First-principles data

r2SCAN gives Cu4AgAu3 in I4/mmm a cell volume V (16 atoms) of 231.7 Å³. r2SCAN gives Ba2PtH6 in Cmce a cell volume V of 577.4 Å³ and a number of atoms in the cell of 36. r2SCAN predicts that cubic W4ZrHf in F-43m, cubic has a cell volume V of 440.6 Å³ and a number of atoms in the cell of 24. r2SCAN predicts that trigonal Al2Cs2As2O7 in P-3m1, trigonal has a cell volume V of 218.1 Å³ and a number of atoms in the cell of 13. r2SCAN gives tetragonal UK3O2F5 in I4_1/a, tetragonal a cell volume V (88 atoms) of 1504 Å³ and a volume per atom of 17.09 Å³. r2SCAN gives monoclinic HgCu3F8 in C2/m, monoclinic a cell volume V of 303.1 Å³, a number of formula units Z of 2 and a volume per atom of 12.63 Å³. HSE06 gives monoclinic GaInAg4B2S8 in C2, monoclinic a cell volume V of 625.3 Å³ and a number of atoms in the cell of 32. r2SCAN predicts that monoclinic Ga2IrCa2 in C2/m, monoclinic has a cell volume V of 444.4 Å³ and a number of atoms in the cell of 20. r2SCAN predicts that hexagonal Ga3RhSr2 in P6/mmm, hexagonal has a cell volume V (12 atoms) of 300.1 Å³. r2SCAN predicts that monoclinic Ge8SnSi in Cm, monoclinic has a cell volume V of 472.4 Å³, a number of formula units Z of 2 and a volume per atom of 23.62 Å³. r2SCAN predicts that tetragonal Al2Co3Si in P4/mmm, tetragonal has a cell volume V (6 atoms) of 66.18 Å³. r2SCAN gives tetragonal Ir5SrGe3 in P4/nmm, tetragonal a cell volume V of 298.8 Å³, a number of atoms in the cell of 18 and a volume per atom of 16.60 Å³. r2SCAN predicts that trigonal AsSeS in P3_121, trigonal has a cell volume V of 541.1 Å³, a number of atoms in the cell of 18 and a volume per atom of 30.06 Å³. LDA predicts that tetragonal MoCaS4 in I4_1/a, tetragonal has a cell volume V (24 atoms) of 532.7 Å³ and a volume per atom of 22.20 Å³. r2SCAN predicts that orthorhombic Cu10Hf7 in Cmce, orthorhombic has a cell volume V of 1064 Å³, a number of formula units Z of 4 and a volume per atom of 15.64 Å³. r2SCAN predicts that rock-salt TaC in Fm-3m, cubic has a cell volume V (Z = 4) of 88.92 Å³ and a volume per atom of 11.12 Å³. PBE gives cubic AlInO3 in Pm-3m, cubic a cell volume V (5 atoms) of 51.34 Å³ and a volume per atom of 10.27 Å³. WC predicts that HfZrSe4 in P-4m2 has a cell volume V (6 atoms) of 139.5 Å³. PBEsol gives ScGaWO6 in P-31c a cell volume V of 193.8 Å³ and a number of atoms in the cell of 18. r²SCAN+U gives monoclinic URbBr4 in C2/c, monoclinic a cell volume V (Z = 4) of 886.1 Å³. TM predicts that rhombohedral CaSb2ZrO6 in R3, rhombohedral has a cell volume V (hexagonal axes) of 476.4 Å³, a number of atoms in the cell of 30 and a volume per atom of 15.88 Å³. r²SCAN+SOC predicts that trigonal InGaPBi in P3m1, trigonal has a cell volume V of 114.8 Å³, a number of formula units Z of 1 and a volume per atom of 28.70 Å³. PET-OMat-S (machine-learned potential) predicts that tetragonal GeSi4C5 in I-4m2, tetragonal has a cell volume V of 216.0 Å³ and a number of formula units Z of 2. MACE-MPA-0 (machine-learned potential) gives tetragonal InPt5As in P4/mmm, tetragonal a cell volume V of 117.2 Å³ and a number of atoms in the cell of 7.